Simulation summary

- ZrPtS₄ (C2/m, #12): rVV10 unit cell volume 1038 Å³, number of formula units Z 8
- rhombohedral LaAlO₃: SevenNet-0 (machine-learned potential) unit cell volume (hexagonal axes) 334.4 Å³, number of atoms in the cell 30
- Ti5Mo (P4/mmm): r2SCAN unit cell volume (Z = 1) 102.3 Å³, volume per atom 17.05 Å³
- Ba2CuO2Cl2 (P21/m): r2SCAN+rVV10 unit cell volume 310.1 Å³, number of atoms in the cell 14